Computed values

compound	symmetry	method	remark	result
hexagonal intermetallic SrHgSn	P6_3mc, hexagonal	r²SCAN	-	unit cell volume 175.9 Å³; number of formula units Z 2; volume per atom 29.31 Å³
tetragonal mercury zinc selenide Hg5Zn2Se7	I-4m2, tetragonal	PET-OMat-S (machine-learned potential)	-	unit cell volume (Z = 2) 800.9 Å³
tetragonal intermetallic Ta4RhAl	I422, tetragonal	GGA-PBEsol	-	unit cell volume (Z = 2) 200.8 Å³; volume per atom 16.73 Å³
monoclinic silver magnesium aluminum telluride AgMgAlTe3	Cm, monoclinic	SevenNet-l3i5 (machine-learned potential)	-	unit cell volume (Z = 2) 391.2 Å³
monoclinic Ti2PoO6	C2/m, monoclinic	r2SCANh	-	unit cell volume 221.6 Å³; number of atoms in the cell 18
trigonal intermetallic Mg2CdBi2	P-3m1, trigonal	r²SCAN	-	unit cell volume (5 atoms) 144.1 Å³; volume per atom 28.82 Å³
tetragonal vanadium oxide VO	P4/nmm, tetragonal	LDA	-	unit cell volume 33.49 Å³; number of atoms in the cell 4
Pb2BO3Br	P321	HSE	-	unit cell volume (Z = 1) 148.3 Å³
monoclinic yttrium copper sulfide Y8Cu2S	C2/m, monoclinic	r²SCAN	-	unit cell volume (Z = 2) 604.8 Å³
orthorhombic Sn2BrF3	Cmcm, orthorhombic	r2SCAN+rVV10	-	unit cell volume (Z = 4) 494.9 Å³
monoclinic Ca2Pt2SiGe	P2_1, monoclinic	HSE	-	unit cell volume 263.6 Å³; number of formula units Z 2
hexagonal intermetallic Mg10InPb	P-62m, hexagonal	GGA-PBEsol	-	unit cell volume (12 atoms) 274.6 Å³; volume per atom 22.88 Å³
cubic NaClO3	-	HSE06+D3	-	unit cell volume (20 atoms) 274.6 Å³
orthorhombic indium aluminum nitride InAl2N3	Cmc2_1, orthorhombic	SevenNet-0 (machine-learned potential)	-	unit cell volume 291.4 Å³; number of atoms in the cell 24
hexagonal intermetallic HfFe6Sn6	P6/mmm, hexagonal	MACE-MPA-0 (machine-learned potential)	not the ground state	unit cell volume 219.9 Å³; number of atoms in the cell 13
cubic intermetallic FeIr3	Pm-3m, cubic	PET-OMat-S (machine-learned potential)	-	unit cell volume (4 atoms) 55.65 Å³; volume per atom 13.91 Å³